Compound, Space group, Theory, Result, experimental value
Li2NiO2, P-3m1, r2SCAN+U, "calculated smallest direct band-gap energy E_g,dir 4.07 eV", -
Be3GePN5, Pna21, HSE, "calculated smallest direct band-gap energy E_g,dir 6.38 eV; calculated SOC-corrected band gap 6.33 eV", -
Cs2TaI5Cl, I4mm, HSE, "calculated smallest direct band-gap energy E_g,dir 1.30 eV", -
Sr3Fe3TaSi2O14, P321, HSE, "calculated smallest direct band-gap energy E_g,dir 4.36 eV; density ρ 4.78 g/cm^3; decomposition energy (negative if stable) -1 meV/atom", -
Ca4Mn3AlO10, Pm, HSE, "calculated smallest direct band-gap energy E_g,dir 2.04 eV", -
Sr3Sn2O7, Cmc21, HSE, "calculated smallest direct band-gap energy E_g,dir 4.26 eV", -
Ta3SeI3Br4, P3m1, HSE, "calculated smallest direct band-gap energy E_g,dir 1.50 eV; calculated SOC-corrected band gap 1.46 eV; calculated min. direct gap (incl. SOC) 1.47 eV", -
Ba2PdZrO6, Fm-3m, HSE, "calculated smallest direct band-gap energy E_g,dir 2.81 eV; calculated SOC-corrected band gap 2.77 eV", -
CsUBS4, P21/m, HSE, "calculated smallest direct band-gap energy E_g,dir 2.12 eV", -
MgCdTe2, P-4m2, HSE, "calculated smallest direct band-gap energy E_g,dir 2.31 eV; calculated SOC-corrected band gap 2.02 eV", -
Rb2WI2Cl4, I4/mmm, HSE, "calculated smallest direct band-gap energy E_g,dir 1.40 eV", -
Ca2LaRuO6, P-1, HSE, "calculated smallest direct band-gap energy E_g,dir 2.64 eV", -
cadmium metagermanate perovskite, -, HSE, "calculated smallest direct band-gap energy E_g,dir 2.94 eV; calculated SOC-corrected band gap 2.94 eV", -
AgGaS2, P2/m, HSE, "calculated smallest direct band-gap energy E_g,dir 1.90 eV", AgGaS2 (I-42d): band gap = 2.73 eV
CsRbGd2Te4, P-6m2, HSE, "calculated smallest direct band-gap energy E_g,dir 1.99 eV; calculated SOC-corrected band gap 1.73 eV", -
Ba2Bi2O5, P21/c, HSE, "calculated smallest direct band-gap energy E_g,dir 3.00 eV", -
NiFe3Sn2(PO4)6, R3, HSE, "calculated smallest direct band-gap energy E_g,dir 1.12 eV; calculated SOC-corrected band gap 1.09 eV", -
Ag4HfTe4, I-42m, HSE, "calculated smallest direct band-gap energy E_g,dir 2.53 eV; calculated SOC-corrected band gap 2.17 eV; calculated min. direct gap (incl. SOC) 2.43 eV", -
Zn2Re2O9, C2/m, HSE, "calculated smallest direct band-gap energy E_g,dir 2.89 eV; calculated SOC-corrected band gap 2.86 eV", -
8H-carborundum, -, r2SCANh, "calculated smallest direct band-gap energy E_g,dir 3.89 eV; density ρ 3.24 g/cm^3; decomposition energy (negative if stable) -316 meV/atom", "SiC (3C, F-43m): smallest direct gap = 6.0 eV (298 K); SiC (hexagonal, P63mc): density = 3.17 g/cm³ (single crystal)"
Ba2ScInSe5, Cmc21, HSE, "calculated smallest direct band-gap energy E_g,dir 2.19 eV; calculated SOC-corrected band gap 2.06 eV; calculated min. direct gap (incl. SOC) 2.06 eV", -
AgGeF6, C2/m, HSE, "calculated smallest direct band-gap energy E_g,dir 2.55 eV", -
Rb2TlIrCl6, Pmmn, r2SCAN+rVV10, "calculated smallest direct band-gap energy E_g,dir 2.07 eV; calculated SOC-corrected band gap 1.68 eV", -
Cu4O(AsO4)2, Pnma, HSE, "calculated smallest direct band-gap energy E_g,dir 3.49 eV", -